When SbAlP2 (space group P-4m2, no. 115) is calculated with DFT (PBE), the unit cell volume is 101.2 Å³ and the number of formula units Z is 1.
We ran DFT (PBEsol) on Ag2B2Te3Se (space group C2, no. 5) and found that its unit cell volume is 352.1 Å³ and its number of formula units Z is 2.
When post-perovskite IrNaO3 is calculated with r2SCAN meta-GGA, the unit cell volume is 223.0 Å³ and the number of formula units Z is 4.
When C40 vanadium disilicide is calculated with r2SCAN meta-GGA, the unit cell volume (9 atoms) is 112.4 Å³.
We ran DFT-LDA on 3R-NbS2 (space group R3m) and found that its unit cell volume (hexagonal axes, 9 atoms) is 162.1 Å³.
When SnMgCa2N (space group P4/mmm, no. 123) is calculated with r2SCAN+rVV10, the unit cell volume (5 atoms) is 104.3 Å³.
We ran r2SCAN meta-GGA on calcium silicon nitride (CaSiN2) (space group Pna21, no. 33) and found that its unit cell volume (Z = 4) is 198.2 Å³.
We ran DFT (PBEsol) on Ba3Mg2Cu2As4 (space group P-3m1) and found that its unit cell volume is 276.5 Å³ and its number of formula units Z is 1.
We ran PET-OMat-S+D3(BJ) (machine-learned potential) on Ca2SbN3 (space group C2/c, no. 15) and found that its unit cell volume (Z = 4) is 380.8 Å³.
We ran r2SCAN+D3(BJ) on Cd2Cl3Br (space group Pmm2, no. 25) and found that its unit cell volume is 158.3 Å³ and its number of formula units Z is 1.
We ran DFT (PBEsol) on Ni2Pd2Co (space group I4mm, no. 107) and found that its unit cell volume (10 atoms) is 122.1 Å³.
When Co3Sn4 (space group C2/m) is calculated with r2SCAN meta-GGA, the unit cell volume (14 atoms) is 251.3 Å³.
We ran r2SCAN+D4 on Ac3YTe6 (space group R-3c, no. 167) and found that its unit cell volume (hexagonal axes) is 2137 Å³ and its number of formula units Z is 6.
When ScLaN2 (space group R-3m, no. 166) is calculated with r2SCAN meta-GGA, the unit cell volume (hexagonal axes) is 177.5 Å³ and the number of atoms in the cell is 12.
When Pb3Li8 (space group R-3m, no. 166) is calculated with r2SCAN+rVV10, the unit cell volume (hexagonal axes) is 615.1 Å³ and the number of formula units Z is 3.
We ran r2SCAN+rVV10 on PtSnS4 (space group P-3m1, no. 164) and found that its unit cell volume is 125.7 Å³, its number of formula units Z is 1 and its volume per atom is 20.95 Å³.
When VCrO3 (space group R-3, no. 148) is calculated with r2SCAN+U, the unit cell volume (hexagonal axes, Z = 6) is 297.9 Å³.
We ran DFT-LDA on 1T-tantalum ditelluride (space group P-3m1, no. 164) and found that its unit cell volume (3 atoms) is 76.36 Å³ and its volume per atom is 25.45 Å³.
When Co3GdB2 (space group P6/mmm, no. 191) is calculated with DFT (PBEsol), the unit cell volume is 63.54 Å³ and the number of formula units Z is 1.
We ran r2SCAN+rVV10 on C26H46Si2 (space group P-1, no. 2) and found that its unit cell volume (74 atoms) is 619.4 Å³.
We ran r2SCAN+U on VBa2O4 (space group P21/c, no. 14) and found that its unit cell volume (Z = 4) is 485.2 Å³.
We ran DFT (PBEsol) on SnSi2Ge3C2 (space group Pmm2, no. 25) and found that its unit cell volume is 127.0 Å³ and its number of atoms in the cell is 8.
When TaYN2 (space group R-3m, no. 166) is calculated with PET-OMat-S (machine-learned potential), the unit cell volume (hexagonal axes, 12 atoms) is 147.4 Å³.
We ran MACE-MPA-0 (machine-learned potential) on Rh2FeHf3 (space group P4/mmm, no. 123) and found that its unit cell volume (Z = 1) is 100.6 Å³ and its volume per atom is 16.77 Å³.